Calculations on tantalum tetratelluride (space group P4/mcc) with r²SCAN yield a unit-cell volume (10 atoms) of 302.7 Å³ and a volume per atom of 30.27 Å³. Calculations on BiSeCl (space group P63mc) with rev-vdW-DF2 yield a unit-cell volume of 178.5 Å³, a number of formula units Z of 2 and a volume per atom of 29.75 Å³. With MS-B86bl, we obtain for CeCs2I6 (space group Fm-3m) a unit-cell volume (Z = 4) of 2065 Å³. With GGA-PBE, we obtain for Au7Pd (space group Fm-3m) a unit-cell volume of 562.8 Å³ and a number of formula units Z of 4. With r²SCAN, we obtain for Co2PdPt6 (space group C2/m) a unit-cell volume (18 atoms) of 261.2 Å³. Calculations on RuHfCl6 (space group P-31m) with LDA yield a unit-cell volume of 180.6 Å³, a number of formula units Z of 1 and a volume per atom of 22.58 Å³. Calculations on B2 CuZr with GGA-PBE yield a unit-cell volume (Z = 1) of 35.04 Å³. With r²SCAN, we obtain for La2GdO3 (space group Immm) a unit-cell volume of 194.3 Å³ and a number of atoms in the cell of 12. With r²SCAN, we obtain for BiPd5RhMg5 (space group Pmma) a unit-cell volume (24 atoms) of 394.1 Å³. Calculations on Cu4RuNb (space group F-43m) with r²SCAN yield a unit-cell volume of 302.7 Å³ and a number of atoms in the cell of 24. With rVV10, we obtain for Sn2TaS6 (space group R-3) a unit-cell volume (hexagonal axes) of 628.6 Å³ and a number of atoms in the cell of 27. With r²SCAN, we obtain for Mo3Zn2O8 (space group P63mc) a unit-cell volume (Z = 2) of 285.5 Å³. With GGA-PBEsol, we obtain for Ag3SbSe3Te (space group R3m) a unit-cell volume (hexagonal axes, Z = 3) of 803.0 Å³. Calculations on ordered Sn0.5Ge0.5O2 (space group Pmmm) with GGA-PBEsol yield a unit-cell volume of 130.5 Å³, a number of atoms in the cell of 12 and a volume per atom of 10.87 Å³. With r²SCAN, we obtain for Hf6SbN2 (space group C2221) a unit-cell volume (36 atoms) of 629.3 Å³. With r2SCAN+rVV10, we obtain for TlMgBrCl2 (space group P4/mbm) a unit-cell volume of 253.5 Å³, a number of formula units Z of 2 and a volume per atom of 25.35 Å³.